Simulation summary

r²SCAN+rVV10 gives the 1L-h-BN/Sc (10-10) interface an unrelaxed work of adhesion of 1.347 J/m², an interlayer spacing at the contact of 2.273 Å, a WF of the contact of 3.669 eV and a vacuum level (VL) shift due to the added sheet of -0.768 eV.
r²SCAN predicts that hexagonal Ti2Ge (space group P6_3/mmc) has a germanium electric field gradient (Vzz) of 2.64 ×10²¹ V/m², an electric field gradient asymmetry η at the germanium nucleus of 0.00, a magnitude of the Ge quadrupole coupling constant of 12.5 MHz and a frequency of the uppermost Ge NQR line of 2.09 MHz.